Task: estimate the r2SCAN + SOC result for electron carriers in cubic Cd3MgTe4 (P-43m).
Answer: peak thermoelectric power factor per relaxation time at 300 K 1.4 ×10¹⁰ W/(m K² s), peak thermoelectric power factor per relaxation time at 600 K 3.8 ×10¹⁰ W/(m K² s) and peak thermoelectric power factor per relaxation time at 900 K 7.3 ×10¹⁰ W/(m K² s)

Q: What does r2SCAN + SOC give for hole carriers in triclinic C10H26IKN2O6 (P-1) (remark: The holes are so heavy that they may hop rather than move in bands, which the calculation assumes)?
A: The peak thermoelectric power factor per relaxation time at 300 K is 2.2 ×10¹⁰ W/(m K² s), the peak thermoelectric power factor per relaxation time at 600 K is 1.7 ×10¹⁰ W/(m K² s) and the peak thermoelectric power factor per relaxation time at 900 K is 1.3 ×10¹⁰ W/(m K² s).